First-principles data

PET-OMat-S (machine-learned potential) gives Ga5FeTa (space group P4/mmm) a volume of the unit cell (Z = 1) of 110.2 Å³.
PET-OMAD-S (machine-learned potential) predicts that TiHfGe (space group P4/nmm) has a volume of the unit cell of 103.5 Å³ and a number of formula units Z of 2.